Simulation summary

Q: What does r2SCAN+rVV10 give for Cs2Na3TlI6 (C2/m)?
A: The energy above the ground-state hull is 47 meV atom⁻¹, the atomisation energy per atom is 2.75 eV atom⁻¹, the ρ is 4.37 g/cm3 and the ΔHf (incl. SOC) is -1.385 eV atom⁻¹.

Q: What does DFT (r2SCAN) give for ZrCu6Ga6 (Immm)?
A: The absorption cross section per unit volume of a small sphere in water from 400 to 700 nm is 11 μm²/μm³ and the absorption cross section per unit volume of a small sphere in water from 700 to 1350 nm is 4.7 μm²/μm³.

Task: estimate the DFT (r2SCAN) result for Sr3Au3Si (C2/m).
Answer: shortest Au–Si bond length 2.47 Å, Au–Au nearest-neighbor distance 2.81 Å and shortest Sr–Au bond length 3.16 Å

Task: estimate the r2SCAN+rVV10 result for the (1-10) MnGa3(NO2)4(NO3)16 surface (P1) (remark: perhaps lowered by a distortion).
Answer: γ_surf 0.27 J m-2

Task: estimate the DFT (r2SCAN) result for Sr4Ag3Ga (Pmm2).
Answer: elastic stiffness constant C11 35.8 GPa, elastic stiffness constant C12 25.3 GPa, elastic stiffness constant C13 22.9 GPa, elastic stiffness constant C22 52.4 GPa, elastic stiffness constant C23 24.2 GPa and elastic stiffness constant C33 40.1 GPa

Q: What does hybrid DFT (HSE06) give for the (0001) ScSb3Te6 surface (R-3m) (outermost layer Te, subsurface 3 Te, from the bulk band edges)?
A: The VBM depth below vacuum is 5.28 eV.

Task: estimate the r2SCAN with HSE06 band edges result for a Li substitutional on Sr in Sr3InRhO6 (R-3c) (remark: further charges may be stable).
Answer: (0/-1) charge transition level above the VBM 0.84 eV and (0/-1) charge transition level below the CBM 2.48 eV

Task: estimate the DFT (r2SCAN) result for the (110) MnFe14Ga surface (Cmmm) (outermost layer 4 Fe, subsurface MnFe3 and, on the other side, outermost layer Fe3Ga, subsurface 4 Fe).
Answer: averaged surface energy E_surf 2.39 J m-2 and average isotropic surface stress (positive = tensile) 1.7 N/m

Q: What does r2SCAN+rVV10 give for NaGaSe2 (I4/mcm)?
A: The ρ is 4.60 g/cm3, the E_hull (compound itself excluded from the hull) is 10 meV atom⁻¹ and the atomisation energy per atom is 3.38 eV atom⁻¹.

Q: What does LAK give for CdGeS2 (P4/mmm)?
A: The cell volume per atom is 21.2 A^3/atom.

Task: estimate the DFT (r2SCAN) result for CeAgGe (P63mc) (at 600 K).
Answer: heat-carrier mean free path (median) 15 nm, κ-weighted median phonon speed 2.1 km s⁻¹ and median lifetime of the phonons responsible for heat conduction 5.6 ps

Q: What does PBEsol+DMFT give for RhIrAl (Fmmm)?
A: The largest screened d-shell local moment in the paramagnetic phase is 0.043 μ_B, the maximum short-time (τ = 0) d-shell moment is 1.149 μ_B and the quasiparticle mass enhancement is 1.040.

Q: What does r2SCAN+rVV10 with HSE06 band edges give for the I-42d silica(100)/R3m germanium telluride (11-20) interface?
A: The valence band offset Ev(SiO2) − Ev(GeTe) is -4.73 eV and the conduction band offset Ec(SiO2) − Ec(GeTe) is 2.39 eV.

Q: What does TM give for Ag3NiAl4 (P4/mmm)?
A: The cell volume per atom is 14.9 A^3/atom.

Task: estimate the DFT (r2SCAN) result for LaNbPt2Sn2 (Pmn21).
Answer: average electron effective mass 0.99 m0

Q: What does DFT (r2SCAN) give for V6W5Ir (Immm)?
A: The heat of formation is -0.22 eV atom⁻¹.

Task: estimate the r2SCAN with HSE06 band edges result for a Zr monovacancy in NZP-type rubidium zirconium phosphate.
Answer: ZPL energy for electron capture by the -3 charge state 2.74 eV, dFC (electron capture, initial charge state -3) 1.46 eV, ⟨ħω⟩ (e⁻ capture, initial q = -3) 95 meV, classical barrier height Eb for radiationless electron capture at defect charge -3 0.28 eV, PL peak position for radiative electron capture by the -3 charge state 1.29 eV and luminescence band width at 300 K for capture of an electron by the defect with charge -3 0.90 eV

Task: estimate the DFT (r2SCAN) result for Na4ZnU3N8 (R-3m).
Answer: G-modulus 20.8 GPa, E 58.5 GPa, Poisson's coefficient ν 0.40, ρ 7.26 g/cm3, bulk modulus −V(∂P/∂V) 88.3 GPa and elastic anisotropy (universal index) 39

Q: What does DFT-PBEsol give for neutral interstitial Cu in PdAu6Cu (P4/mmm) (32-atom host supercell)?
A: The DOS near EF (about ±0.4 eV) is 0.307 states/eV per atom.

Q: What does r2SCAN+rVV10 give for a dilute Cu solute in Y5In2Bi2 (Cmce) (remark: it replaces In; with a chemical potential of -1.31 eV for the replaced atom)?
A: The solution enthalpy referenced to the pure solute element is 0.08 eV.

Q: What does r2SCAN shifted to the HSE06 gap give for CaPuV2O8 (I-4m2)?
A: The real part of the refractive index at 589 nm with the electric field perpendicular to c is 2.09 and the n (E ∥ c, λ = 589 nm) is 2.28.

Task: estimate the hybrid DFT (HSE06) result for Au3InBi2 (Cmcm) (remark: doubtful: it includes the strain energy of another functional's geometry).
Answer: heat of formation -0.10 eV atom⁻¹

Q: What does DFT (r2SCAN) give for Na2UTe2O10 (C2/m)?
A: The G-modulus is 33.6 GPa, the E is 83.7 GPa, the Poisson's coefficient ν is 0.24, the ρ is 5.55 g/cm3, the bulk modulus −V(∂P/∂V) is 41.4 GPa and the elastic anisotropy (universal index) is 3.9.

Q: What does PBEsol+DMFT give for Co9ZnGa2 (P4/mmm) (at 12 GPa)?
A: The calculated band-gap energy is 0.00 eV.